DFT results

crystal  space group  system  theory  result
D022 VNi3  I4/mmm  +3.38% shear strain between [100] and [001]  r2SCAN  density of states within about 0.2 eV of the Fermi energy 0.617 states/eV per atom; mean Fermi speed 2.902 10⁵ m/s; energy difference ΔE with respect to the unstrained lattice 5.869 meV/atom; σ_shear 5.116 GPa
CaUSi2O7  C2  -  r²SCAN+U  enthalpy of formation -3.36 eV atom⁻¹
Mn3O4F2  P-1  -  r²SCAN+U  Pugh's ductility index (B/G) 2.21; P-wave velocity V_P 7.91 km s⁻¹; speed of sound (transverse waves) 4.20 km s⁻¹; mean acoustic wave velocity 4.70 km s⁻¹; θ_D 644 K; κ_L,min 1.9 W/mK
Hf2N2S  P-3m1  at 300 K  r2SCAN  a-axis κ_ph within one 100 nm crystallite 11 W/mK; lattice thermal conductivity along the b axis within a single 100 nm grain 11 W/mK; intragranular κ_lat along the c axis (grain size 100 nm) 4.1 W/mK